Calculated properties

Calculations on Fe<sub>2</sub>CoAl in P4/mmm, #123 with MACE-MPA-0 (machine-learned potential) (remark: doubtful: it relaxed to a cell whose proportions differ from the given one's by over 8%) yield a unit cell volume (4 atoms) of 47.65 Å³.
With DFT (PBE), we obtain for InGaMgO4 in R3m a conventional cell volume (hexagonal axes, Z = 3) of 253.6 Å³ and a volume per atom of 12.08 Å³.
Calculations on TaRhAuZn in I-4m2, #119 with DFT (r2SCAN) yield a volume of the unit cell of 123.3 Å³ and a number of atoms in the cell of 8.
With SevenNet-0 (machine-learned potential), we obtain for NiO in Fm-3m a cell volume (Z = 4) of 75.29 Å³.
With DFT (PBEsol), we obtain for Os<sub>2</sub>Au<sub>3</sub>GaAl<sub>2</sub> in P4/mmm, #123 a unit-cell volume of 119.2 Å³ and a number of formula units Z of 1.
With r2SCAN+rVV10, we obtain for SnPbO<sub>3</sub> in R-3, #148 a cell volume V (hexagonal axes) of 491.8 Å³, a number of atoms in the cell of 30 and a volume per atom of 16.39 Å³.
With GFN1-xTB (tight binding), we obtain for GeC in Cm, #8 a volume of the conventional unit cell of 203.4 Å³ and a number of atoms in the cell of 16.
Calculations on CdSiP2 in I-42d with hybrid DFT (HSE06) yield a unit-cell volume of 339.9 Å³ and a number of atoms in the cell of 16.
With DFT (r2SCAN), we obtain for MgAgInSe<sub>2</sub>S in P1, #1 a unit cell volume of 157.0 Å³, a number of atoms in the cell of 6 and a volume per atom of 26.17 Å³.
Calculations on Ca<sub>2</sub>Zr<sub>3</sub>O<sub>8</sub> in C2/m, #12 with DFT (r2SCAN) yield a cell volume of 373.8 Å³ and a number of atoms in the cell of 26.
Calculations on HgZrS<sub>2</sub> in R-3m, #166 with rev-vdW-DF2 yield a cell volume (hexagonal axes, Z = 3) of 298.7 Å³.
With PET-OMAD-S (machine-learned potential), we obtain for MoSi<sub>3</sub>C<sub>4</sub> in P3m1, #156 a unit cell volume of 87.26 Å³ and a number of atoms in the cell of 8.
Calculations on CoAs in P63/mmc with PET-OMat-S (machine-learned potential) yield a volume of the unit cell (4 atoms) of 55.56 Å³.
Calculations on NaTi<sub>5</sub>O<sub>4</sub> in P-3m1, #164 with r2SCAN+rVV10 yield a unit cell volume of 226.6 Å³ and a number of formula units Z of 2.
With r2SCANh, we obtain for Li3CuBe2Se4 in I-42m a volume of the conventional unit cell (Z = 2) of 335.4 Å³.
Calculations on NaLi<sub>2</sub>Sb in Fm-3m, #225 with DFT (LDA) yield a unit cell volume of 294.0 Å³, a number of atoms in the cell of 16 and a volume per atom of 18.37 Å³.
Calculations on Ga3As2Sb in P3m1 with PET-OMAD-S (machine-learned potential) yield a unit cell volume of 147.6 Å³ and a number of formula units Z of 1.
With DFT (r2SCAN), we obtain for CsKCoH3 in P3m1 a cell volume of 2061 Å³, a number of formula units Z of 13 and a volume per atom of 26.42 Å³.
With optPBE-vdW, we obtain for CdSn<sub>4</sub>Se<sub>5</sub> in I4/mmm, #139 a unit cell volume of 554.7 Å³, a number of atoms in the cell of 20 and a volume per atom of 27.73 Å³.
With DFT (PBEsol), we obtain for Ca<sub>4</sub>In<sub>4</sub>AsP<sub>3</sub> in Pm, #6 a unit cell volume of 300.5 Å³ and a number of formula units Z of 1.
With r2SCAN+rVV10, we obtain for ordered CdTe<sub>0.8</sub>Se<sub>0.2</sub> in Imm2, #44 a unit cell volume (20 atoms) of 665.4 Å³ and a volume per atom of 33.27 Å³.
With PET-OMat-S (machine-learned potential), we obtain for CoNi in R-3m a conventional cell volume (hexagonal axes) of 64.73 Å³ and a number of formula units Z of 3.
Calculations on CsRb<sub>3</sub>Sr<sub>4</sub>Sb<sub>4</sub> in I4mm, #107 with DFT (PBEsol) yield a unit cell volume of 1075 Å³ and a number of formula units Z of 2.
Calculations on AuMo<sub>2</sub>N<sub>3</sub> in P-6m2, #187 with DFT (r2SCAN) yield a conventional cell volume (Z = 1) of 67.56 Å³.
With DFT (PBEsol), we obtain for Nb<sub>5</sub>Ta in P-62m, #189 a volume of the unit cell (Z = 1) of 108.3 Å³ and a volume per atom of 18.04 Å³.
Calculations on Hf<sub>5</sub>C<sub>4</sub>N in R-3m, #166 with DFT (PBEsol) yield a unit cell volume (hexagonal axes) of 361.7 Å³ and a number of formula units Z of 3.
Calculations on ordered Mg<sub>0.5</sub>Zn<sub>0.5</sub>O in Pmc2<sub>1</sub>, #26 with vdW-DF yield a conventional cell volume (8 atoms) of 102.1 Å³ and a volume per atom of 12.76 Å³.
With rev-vdW-DF2, we obtain for HfTa2Ge4Si2 in P2 a cell volume (Z = 1) of 147.4 Å³ and a volume per atom of 16.38 Å³.
Calculations on Sn2SSe2Te in P3m1 with PBE+D3(BJ) yield a conventional cell volume (6 atoms) of 154.3 Å³.
Calculations on InAsS<sub>3</sub> in C2/m, #12 with PET-OMAD-S+D3(BJ) (machine-learned potential) yield a unit cell volume of 414.6 Å³ and a number of formula units Z of 4.
Calculations on CoNi<sub>3</sub>Si<sub>4</sub> in R3, #146 with DFT (r2SCAN) yield a volume of the conventional unit cell (hexagonal axes) of 261.7 Å³, a number of formula units Z of 3 and a volume per atom of 10.90 Å³.
With DFT (r2SCAN), we obtain for Mg2OS in Pmmn a cell volume (Z = 2) of 110.2 Å³.